Calculated properties

Li$_{2}$ZrSe$_{3}$ in No. 12 was studied in r²SCAN, where its unit cell volume equals 498.0 Å³, its number of formula units Z equals 4 and its volume per atom equals 20.75 Å³.
Within LDA, Sn$_{2}$SSe in No. 26 is found to have a unit cell volume of 195.6 Å³, a number of atoms in the cell of 8 and a volume per atom of 24.45 Å³.
Au$_{2}$CuZrTe$_{4}$ in No. 121 was studied in PBEsol, where its unit cell volume equals 471.7 Å³ and its number of atoms in the cell equals 16.
Within r²SCAN, Ba2Se4Tc in I4/mmm, No. 139 is found to have a unit cell volume (Z = 2) of 393.9 Å³.
Within PBEsol, Nb$_{3}$AsP$_{2}$ in No. 43 is found to have a unit cell volume (48 atoms) of 771.8 Å³.
BS in No. 194 was studied in LDA, where its unit cell volume equals 41.16 Å³ and its number of formula units Z equals 2.
InGa$_{3}$Te$_{2}$Se$_{2}$ in No. 156 was studied in r²SCAN+D3(BJ)-ATM, where its unit cell volume (8 atoms) equals 230.6 Å³ and its volume per atom equals 28.83 Å³.
Nb$_{2}$ReOs in No. 225 was studied in r²SCAN, where its unit cell volume equals 257.6 Å³, its number of atoms in the cell equals 16 and its volume per atom equals 16.10 Å³.
Sc$_{2}$TeO$_{6}$ in No. 136 was studied in r²SCAN, where its unit cell volume equals 212.4 Å³ and its number of formula units Z equals 2.
B3 MgO was studied in WC, where its unit cell volume equals 97.69 Å³, its number of formula units Z equals 4 and its volume per atom equals 12.21 Å³.
Within LDA, Ti$_{3}$NO$_{3}$ in No. 166 is found to have a unit cell volume (hexagonal axes, Z = 6) of 435.5 Å³.
Tl$_{4}$ICl$_{3}$ in No. 65 was studied in r²SCAN+rVV10, where its unit cell volume equals 553.9 Å³ and its number of atoms in the cell equals 16.
Within PET-OMAD-S (machine-learned potential), YScIn$_{2}$N$_{4}$ in No. 12 is found to have a unit cell volume of 201.9 Å³ and a number of formula units Z of 2.
Nb4CN2S2 in P-3m1 was studied in vdW-DF3-opt2, where its unit cell volume (9 atoms) equals 120.1 Å³ and its volume per atom equals 13.34 Å³.
beta-tin Si in I41/amd was studied in GFN1-xTB (tight binding), where its unit cell volume equals 67.29 Å³ and its number of atoms in the cell equals 4.
Within r²SCAN+rVV10, Nd$_{8}$Th in No. 139 is found to have a unit cell volume (18 atoms) of 619.9 Å³ and a volume per atom of 34.44 Å³.
Ca$_{2}$Ti$_{3}$O$_{8}$ in No. 12 was studied in r²SCAN+rVV10, where its unit cell volume equals 316.9 Å³ and its number of formula units Z equals 2.
Ba$_{3}$Pd$_{2}$Ge$_{4}$ in No. 12 was studied in r²SCAN, where its unit cell volume equals 489.1 Å³, its number of atoms in the cell equals 18 and its volume per atom equals 27.17 Å³.
Within LDA, SnGeSSe in No. 6 is found to have a unit cell volume of 179.5 Å³, a number of formula units Z of 2 and a volume per atom of 22.44 Å³.
Within r²SCAN, IrCu in P-6m2 is found to have a unit cell volume of 26.42 Å³ and a number of formula units Z of 1.
V$_{2}$AlB$_{2}$ in No. 65 was studied in MACE-MPA-0 (machine-learned potential), where its unit cell volume (10 atoms) equals 102.1 Å³ and its volume per atom equals 10.21 Å³.
Within r²SCAN, Y$_{5}$RuAg$_{2}$ in No. 55 is found to have a unit cell volume of 409.1 Å³ and a number of formula units Z of 2.
Within r²SCAN, CuAu-type InGaAs$_{2}$ is found to have a unit cell volume of 102.2 Å³ and a number of formula units Z of 1.
Within PBEsol, FeGaO3 in R32 is found to have a unit cell volume (hexagonal axes, Z = 6) of 293.1 Å³.
Within MACE-MPA-0 (machine-learned potential), Zr$_{2}$PdPt$_{3}$Al$_{2}$ in No. 156 is found to have a unit cell volume (Z = 1) of 139.5 Å³.
Within r²SCAN, BaCdPF in No. 129 is found to have a unit cell volume (8 atoms) of 180.0 Å³.
Al5P3Se3 in Pmm2 was studied in r²SCAN, where its unit cell volume (Z = 1) equals 248.0 Å³.
NbTaAl$_{6}$ in No. 123 was studied in MS-PBEl, where its unit cell volume equals 126.9 Å³ and its number of formula units Z equals 1.
Bi2Te2Se in R-3m was studied in PBE+D4, where its unit cell volume (hexagonal axes, 15 atoms) equals 475.1 Å³.
Cd$_{3}$PbTe$_{4}$ in No. 221 was studied in HSE06, where its unit cell volume (Z = 1) equals 236.8 Å³ and its volume per atom equals 29.60 Å³.
Within r²SCAN, Pt10InPb in Pmmm is found to have a unit cell volume of 194.5 Å³, a number of formula units Z of 1 and a volume per atom of 16.21 Å³.
Within PBEsol, Cu$_{2}$ZnGeSTe$_{3}$ in No. 38 is found to have a unit cell volume of 781.4 Å³, a number of atoms in the cell of 32 and a volume per atom of 24.42 Å³.